PBEsol run on MoFe2Ge in Ama2 (remark: another spin order may be lower) finished: magnetic moment = 3.36 μB/formula unit
r2SCAN run on La3O3Se in R-3 finished: magnetic moment = 0.00 μB/formula unit
r2SCAN+rVV10 run on trigonal KNaOsBr6 in P-31c finished: magnetic moment = 0.00 μB/formula unit
r2SCAN run on rhombohedral RhPd2Ag in R-3m finished: magnetic moment = 1.78 μB/formula unit
r2SCAN run on orthorhombic BiCu6Se6 in Pnma finished: magnetic moment = 0.00 μB/formula unit
r2SCAN run on trigonal Ti2Mo in P-3m1 finished: magnetic moment = 0.00 μB/formula unit
r2SCAN run on LiPaF6 in Fm-3m finished: magnetic moment = 0.00 μB/formula unit
PBEsol run on CsMnBr3 in P63/mmc (remark: not the ground state) finished: magnetic moment = 5.0 μB/formula unit
HSE06 run on monoclinic Mn3SeO8 in P2 (remark: not the ground state) finished: magnetic moment = 9.0 μB/formula unit
BLYP run on cubic Nb4MnFe3 in Im-3m (remark: another spin order may be lower) finished: magnetic moment = 3.09 μB/formula unit
HSE06 run on monoclinic TiWO5 in C2/c finished: magnetic moment = 0.00 μB/formula unit
r2SCAN run on orthorhombic La2PdCu3 in Fmmm finished: magnetic moment = 0.00 μB/formula unit